Computed values

Formula; Symmetry; Functional; Result
Ni₂BeB₃; Cmcm, #63; DFT-r2SCAN; "unit cell volume 185.5 Å³; number of atoms in the cell 24"
gamma'-MoC; P6₃/mmc, #194; BLYP; "unit cell volume 87.52 Å³; number of formula units Z 4"
ZrTi6SnSi3; R3m; PET-OMAD-S (machine-learned potential); "unit cell volume (hexagonal axes) 535.2 Å³; number of formula units Z 3"
In₄Al₂PAs₅; P3m1, #156; PBEsol+D3(BJ); unit cell volume (Z = 1) 301.6 Å³